Simulation summary

Task: estimate the HSE06+D3 result for C4H8N2O2S (P-1).
Answer: unit-cell volume (Z = 2) 323.7 Å³

Task: estimate the LDA result for NiPd2Sn (P4/mmm).
Answer: unit cell volume 57.21 Å³ and number of atoms in the cell 4

Task: estimate the GGA-PBEsol result for K2LiVO4 (P212121).
Answer: unit cell volume (32 atoms) 508.8 Å³ and volume per atom 15.90 Å³

Task: estimate the PET-OMat-S (machine-learned potential) result for B4Co2Ta (Immm).
Answer: conventional cell volume (14 atoms) 119.1 Å³

Task: estimate the PET-OMat-S (machine-learned potential) result for Cd2H4Ni (Cmmm).
Answer: unit cell volume (Z = 4) 296.5 Å³

Q: What does GGA-PBE give for GePb3Se3Te (Cm)?
A: The cell volume V (Z = 2) is 495.0 Å³.

Task: estimate the SevenNet-0 (machine-learned potential) result for AlO4ScZn (R3m).
Answer: volume of the unit cell (hexagonal axes) 234.1 Å³, number of atoms in the cell 21 and volume per atom 11.15 Å³

Task: estimate the r²SCAN result for Hg2Mg3Te5 (R3m).
Answer: unit-cell volume (hexagonal axes) 1034 Å³ and number of formula units Z 3

Task: estimate the r²SCAN result for Sr3In3Al2 (C2/m).
Answer: cell volume 488.5 Å³, number of formula units Z 2 and volume per atom 30.53 Å³

Q: What does LDA give for Cl2H2K3NaO2 (Pm)?
A: The unit cell volume (10 atoms) is 177.7 Å³.

Q: What does SCAN+rVV10 give for Mg2O7Sb2 (C2/m)?
A: The volume of the conventional unit cell is 295.2 Å³ and the number of atoms in the cell is 22.

Q: What does r²SCAN give for AgAl3La (I-4m2)?
A: The unit cell volume (Z = 2) is 211.4 Å³.

Task: estimate the GGA-PBEsol result for H6PtSr2 (Cmce).
Answer: unit cell volume (36 atoms) 416.4 Å³

Q: What does SevenNet-0 (machine-learned potential) give for Ca4Li5Al3 (P2/m)?
A: The cell volume V is 291.3 Å³ and the number of atoms in the cell is 12.

Task: estimate the r2SCAN+rVV10 result for MnRu2Se5 (Pca2_1).
Answer: cell volume (Z = 4) 597.1 Å³

Q: What does GGA-PBE give for hexagonal close-packed Mg?
A: The unit-cell volume is 45.55 Å³ and the number of atoms in the cell is 2.

Q: What does r²SCAN give for Br8N3P3 (P1)?
A: The conventional cell volume is 458.9 Å³, the number of formula units Z is 1 and the volume per atom is 32.78 Å³.

Task: estimate the HSE06 result for Cd3Cl2O2 (P2_1/c).
Answer: cell volume V (14 atoms) 263.9 Å³ and volume per atom 18.85 Å³

Q: What does GGA-PBEsol give for PtTa5 (P2/m)?
A: The cell volume V (6 atoms) is 102.6 Å³.

Task: estimate the LDA result for AuLi (P63/mmc).
Answer: conventional cell volume 67.86 Å³ and number of formula units Z 2

Q: What does r²SCAN give for PdPt2Zn8 (Immm)?
A: The unit cell volume is 320.3 Å³ and the number of formula units Z is 2.

Q: What does GGA-PBEsol give for Nb3Pd (Pm-3n)?
A: The unit-cell volume (Z = 2) is 135.3 Å³.

Q: What does BLYP give for H6Rb2Si (Fm-3m)?
A: The volume of the conventional unit cell is 585.1 Å³ and the number of formula units Z is 4.

Task: estimate the GGA-PBEsol result for CuNaSe (P4/nmm).
Answer: unit cell volume (6 atoms) 110.3 Å³